Calculations on P-1 Mg2V2O7(001) on Ia-3d Y3Al5O12(110) with r2SCAN+rVV10 with HSE06 band edges yield a valence band step from the substrate to the film of -1.36 eV and a conduction band step from the substrate to the film of -3.39 eV.